MgGeN2 (space group R-3m) by PBEsol on HSE06 bands + spin-orbit coupling => hole mobility at 300 K (in the basal plane) 98.14 cm²/(V s), hole mobility at 300 K (along c) 18.48 cm²/(V s), hole mobility at 300 K (along the stress) 18.48 cm²/(V s), hole mobility at 300 K (across the stress, on average) 98.14 cm²/(V s)
Zr2N2S (space group P-3m1) by PBEsol on HSE06 bands + spin-orbit coupling => hole mobility at 300 K (in the basal plane) 195.3 cm²/(V s), hole mobility at 300 K (along c) 233.1 cm²/(V s), hole mobility at 300 K (in the strained plane, on average) 195.3 cm²/(V s), hole mobility at 300 K (normal to the strained plane) 233.1 cm²/(V s)
ZnSiN2 (space group P3m1) by PBEsol on HSE06 bands + spin-orbit coupling => hole mobility at 300 K (in the basal plane) 37.48 cm²/(V s), hole mobility at 300 K (along c) 11.57 cm²/(V s), hole mobility at 300 K (in the strained plane, on average) 24.53 cm²/(V s), hole mobility at 300 K (normal to the strained plane) 37.48 cm²/(V s)
GaAl2N3 (space group P3m1) by PBEsol on HSE06 bands + spin-orbit coupling => hole mobility at 300 K (in the basal plane) 46.14 cm²/(V s), hole mobility at 300 K (along c) 2.390 cm²/(V s), hole mobility at 300 K (in the strained plane, on average) 46.14 cm²/(V s), hole mobility at 300 K (normal to the strained plane) 2.390 cm²/(V s)